First-principles data

* LaPtZn2 (Cmcm, #63): r2SCAN real part ε_1 of the complex permittivity for 633 nm light 3.2, optical dielectric constant (imaginary part, 633 nm) 22
* WMoSi4 (C2/m, #12): r2SCAN real part ε_1 of the complex permittivity for 633 nm light 23, optical dielectric constant (imaginary part, 633 nm) 7.2
* Ca2Pd4SnGe3 (P-4m2): r2SCAN real part ε_1 of the complex permittivity for 633 nm light -12, optical dielectric constant (imaginary part, 633 nm) 11
* ThRh2Ge2 (I4/mmm, #139): r2SCAN real part ε_1 of the complex permittivity for 633 nm light 1.8, optical dielectric constant (imaginary part, 633 nm) 19
* Rh4Zn3As (P4/mmm, #123): r2SCAN real part ε_1 of the complex permittivity for 633 nm light 5.1, optical dielectric constant (imaginary part, 633 nm) 22
* Nb2C (Pnnm, #58): r2SCAN real part ε_1 of the complex permittivity for 633 nm light 5.0, optical dielectric constant (imaginary part, 633 nm) 21
* Rh3Ga (Imm2, #44): r2SCAN real part ε_1 of the complex permittivity for 633 nm light -9.0, optical dielectric constant (imaginary part, 633 nm) 29
* Sr3Al4 (Immm, #71): r2SCAN real part ε_1 of the complex permittivity for 633 nm light -3.9, optical dielectric constant (imaginary part, 633 nm) 11
* La8Au2Si (C2/m): r2SCAN real part ε_1 of the complex permittivity for 633 nm light -9.8, optical dielectric constant (imaginary part, 633 nm) 23
* LaPtCuSn2 (I-4m2, #119): r2SCAN real part ε_1 of the complex permittivity for 633 nm light 1.6, optical dielectric constant (imaginary part, 633 nm) 15
* ZrPt5Au2 (Fmmm, #69): r2SCAN real part ε_1 of the complex permittivity for 633 nm light -0.65, optical dielectric constant (imaginary part, 633 nm) 35
* Y3RhIr2InSn2 (Amm2, #38): r2SCAN real part ε_1 of the complex permittivity for 633 nm light 5.5, optical dielectric constant (imaginary part, 633 nm) 13
* Ba3Mg2Au4 (C2/m, #12): r2SCAN real part ε_1 of the complex permittivity for 633 nm light -9.1, optical dielectric constant (imaginary part, 633 nm) 12
* Sr2GeAsP (P2_1/m, #11): r2SCAN+rVV10 real part ε_1 of the complex permittivity for 633 nm light 5.8, optical dielectric constant (imaginary part, 633 nm) 4.6
* Y3Ga2Al7 (Cmmm, #65): r2SCAN real part ε_1 of the complex permittivity for 633 nm light -1.1, optical dielectric constant (imaginary part, 633 nm) 25
* YAuZn4 (Cmcm, #63): r2SCAN real part ε_1 of the complex permittivity for 633 nm light -13, optical dielectric constant (imaginary part, 633 nm) 14
* TaV2Ga2 (P4/mbm, #127): r2SCAN real part ε_1 of the complex permittivity for 633 nm light 4.5, optical dielectric constant (imaginary part, 633 nm) 23
* YPdSi3 (I4mm): r2SCAN real part ε_1 of the complex permittivity for 633 nm light 0.76, optical dielectric constant (imaginary part, 633 nm) 23
* La2RhP (Amm2, #38): r2SCAN real part ε_1 of the complex permittivity for 633 nm light 5.5, optical dielectric constant (imaginary part, 633 nm) 19
* Zr3IrGa3 (Cmcm, #63): r2SCAN real part ε_1 of the complex permittivity for 633 nm light -2.2, optical dielectric constant (imaginary part, 633 nm) 18
* CaPt2 (P6_3/mmc, #194): r2SCAN real part ε_1 of the complex permittivity for 633 nm light -5.4, optical dielectric constant (imaginary part, 633 nm) 20
* CaLaPd6 (P-6m2, #187): r2SCAN real part ε_1 of the complex permittivity for 633 nm light 5.4, optical dielectric constant (imaginary part, 633 nm) 16
* PrBe13 (Fm-3c, #226): r2SCAN real part ε_1 of the complex permittivity for 633 nm light 3.1, optical dielectric constant (imaginary part, 633 nm) 15
* Pd2Pt6In (C2/m): r2SCAN real part ε_1 of the complex permittivity for 633 nm light -16, optical dielectric constant (imaginary part, 633 nm) 20
* AgTeCl (C2/m, #12): r2SCAN+rVV10 real part ε_1 of the complex permittivity for 633 nm light 4.9, optical dielectric constant (imaginary part, 633 nm) 3.4
* LaIrPdGa2 (P4/nmm, #129): r2SCAN real part ε_1 of the complex permittivity for 633 nm light -3.4, optical dielectric constant (imaginary part, 633 nm) 15
* SrPd4Bi2 (P4_2/mnm, #136): r2SCAN real part ε_1 of the complex permittivity for 633 nm light -8.0, optical dielectric constant (imaginary part, 633 nm) 16
* NbSe3 (P2_1/m, #11): r2SCAN+rVV10 real part ε_1 of the complex permittivity for 633 nm light 11, optical dielectric constant (imaginary part, 633 nm) 11
* Mg2RhZn3 (R-3m, #166): r2SCAN real part ε_1 of the complex permittivity for 633 nm light -3.8, optical dielectric constant (imaginary part, 633 nm) 18
* La2Pt4AgAl3 (P-4m2): r2SCAN real part ε_1 of the complex permittivity for 633 nm light -5.6, optical dielectric constant (imaginary part, 633 nm) 14
* Ba3CaSb2O6 (P-3m1, #164): r2SCAN real part ε_1 of the complex permittivity for 633 nm light 0.39, optical dielectric constant (imaginary part, 633 nm) 4.0
* Hf7Co2Sn2 (Imm2, #44): r2SCAN real part ε_1 of the complex permittivity for 633 nm light 2.0, optical dielectric constant (imaginary part, 633 nm) 19